trigonal Ge5Si3 in P3m1 by GGA-PBE -> cell volume 180.0 Å³, number of formula units Z 1
AlBNP in P3m1 by GGA-PBEsol -> unit cell volume (Z = 1) 45.74 Å³
hexagonal BaSi2 (barium disilicide) in P6/mmm by DFT-LDA -> conventional cell volume 70.97 Å³, number of atoms in the cell 3
tetragonal Ba2SnTiO6 in P4mm by PBE+U -> volume of the conventional unit cell 140.6 Å³, number of formula units Z 1